compound & space group & theory & remark & result \\
\hline
MgGa2S4 & Cmcm & GGA-PBEsol & - & unit cell volume 486.3 Å³; number of atoms in the cell 28 \\
NbCaBa$_{2}$Se$_{6}$ & C2/m & MACE-MPA-0 (machine-learned potential) & doubtful: it relaxed to a cell whose proportions differ from the given one's by over 8% & unit-cell volume (20 atoms) 607.2 Å³ \\